Computed values

Q: What does r2SCAN give for HfTi5C6 [C2/m]?
A: The γ (most stable face and termination, C-rich limit) is 1.78 J/m^2 and the WF of the most easily formed facet in its most stable termination at the carbon-rich chemical potential limit is 4.50 eV.